Calculated properties

r²SCAN+U+rVV10 predicts that triclinic F8 O1 W2 (#1) has a bulk modulus B of 27 GPa.

r²SCAN+rVV10 predicts that monoclinic Cl4 F2 Rb2 Ru1 (#12) has a bulk modulus B of 16 GPa.

r²SCAN+rVV10 predicts that orthorhombic barium aluminum arsenide Ba3AlAs3 (#64) has a bulk modulus B of 42 GPa.

DFT-PBEsol predicts that cubic Mo3Pb intermetallic (#223) has a bulk modulus B of 223 GPa.

DFT (r2SCAN) predicts that rhombohedral Sc3MgIr4 intermetallic (#166) has a bulk modulus B of 173 GPa.

r²SCAN+U predicts that RbK2Mn2F7 (I4/mmm) has a bulk modulus B of 55 GPa.

PET-OMat-S (machine-learned potential) predicts that triclinic Ag1 Cu2 P1 Te4 (#1) has a bulk modulus B of 41 GPa.

DFT (r2SCAN) predicts that tetragonal Cu2 O2 S1 Se1 Y2 (#99) has a bulk modulus B of 95 GPa.